First-principles data

gamma-CuTi-type TiAg by PET-OMat-S (machine-learned potential) -> unit cell volume (4 atoms) 69.93 Å³, volume per atom 17.48 Å³